[DFT-PBEsol] iron(III) oxide [R3̄c, rhombohedral]: mean density of states in a window of roughly ±0.2 eV centred on EF = 0.777 states/eV per atom, spin polarization near the Fermi level = -99.08 %, largest local magnetic moment (spin contribution) = 0.893 μB; vs experimental value: ordered moment = 4.9 μB (hematite, for Fe, bulk)
[hybrid DFT (HSE06)] lanthanum gold silicide LaAuSi [Pmmm, orthorhombic], in the unit cell of LaZnSi: mean density of states in a window of roughly ±0.2 eV centred on EF = 0.419 states/eV per atom